[PET-OMat-S (machine-learned potential)] Mg2Zn2S2SeTe (Pm): unit cell volume (8 atoms) = 199.0 Å³
[SevenNet-l3i5 (machine-learned potential)] trigonal CdCuO3Zn (P3m1): unit cell volume = 163.7 Å³, number of formula units Z = 2, volume per atom = 13.64 Å³
[r2SCAN meta-GGA] orthorhombic Al5Cu7Zr (Imm2): unit cell volume = 352.3 Å³, number of formula units Z = 2, volume per atom = 13.55 Å³
[GGA-PBEsol] orthorhombic InPb3Ru2 (Fmmm): unit cell volume (24 atoms) = 549.4 Å³, volume per atom = 22.89 Å³